First-principles data

Formula & Space group & Method & Result \\
\hline
monoclinic Sr2LaAgTe4 & P2/m & r2SCAN+rVV10 & Ag 4d orbital occupancy per atom 10; band center ε_4d − E_VBM of occupied Ag states -3.20 eV; La 5d orbital occupancy per atom 1.8; La 4f orbital occupancy per atom 0.2; band center ε_4f − E_VBM of occupied La states -1.38 eV; Te 5s orbital occupancy per atom 1.8 \\
cubic K2NaInH6 & Fm-3m & r²SCAN & K 3p orbital occupancy per atom 6.0; band center ε_3p − E_VBM of occupied K states -13.76 eV; In 5s orbital occupancy per atom 0.9; band center ε_5s − E_VBM of occupied In states -6.43 eV; In 5p orbital occupancy per atom 2.1; band center ε_5p − E_VBM of occupied In states -3.03 eV \\